Calculated properties

At the r2SCAN with HSE06 band edges level, a chlorine atom occupying an oxygen lattice site (Cl<sub>O</sub>) in high-temperature barium germanate (4a site (0.24, 0.62, 0.68), most favorable growth conditions for the defect) shows a formation energy with Fermi level in mid gap of 1.27 eV.

At the DFT (r2SCAN) level, GdLuO3 [Pnma] shows a hole mass (along a) of 1.6 m_e, a hole mass (along b) of 1.7 m_e and a hole mass (along c) of 2.6 m_e.

At the hybrid DFT (HSE06) level, trigonal Li<sub>2</sub>SrCaBi<sub>2</sub> [P-3m1] shows a calculated band gap of 0.84 eV.

According to DFT (r2SCAN), tetragonal BaAg<sub>2</sub>BS<sub>4</sub> [I-42m] has a shear modulus of 25.3 GPa, a Young's modulus of 66.9 GPa, a Poisson ratio of 0.32, a density of 4.96 g/cm³ and a hydrostatic bulk modulus of 60.8 GPa.

At the PBEsol + spin-orbit coupling level, cubic Ti<sub>3</sub>TaN<sub>4</sub> [Pm-3m] shows an electron phonon coupling lambda of 0.96, a three lowest branches share of lambda of 19 %, a superconducting temperature of 17 K, a superconducting temperature anisotropic of 18 K, a superconducting temperature by McMillan's formula of 18 K and a superconducting temperature by Allen and Dynes formula of 19 K.

According to DFT (r2SCAN), orthorhombic Zr<sub>6</sub>AlC<sub>4</sub> [Cmcm] has a states at the Fermi level per eV per atom of its element (Zr 4d) of 0.56, a states at the Fermi level per eV per atom of its element (Al 3p) of 0.22 and a states at the Fermi level per eV per atom of its element (C 2p) of 0.097.

According to DFT (r2SCAN), the (211) tetragonal BaPdGe<sub>3</sub> surface [I4mm] has a surface energy of 0.82 J/m2.

At the DFT (r2SCAN) level, tetragonal PtAlTaO<sub>6</sub> [P4<sub>2</sub>nm] shows an electron Frohlich coupling of 1.17, an electron polaron binding of 89 meV, an electron polaron mass of 0.71 m_e, a hole Frohlich coupling of 3.15 and a hole polaron binding of 247 meV.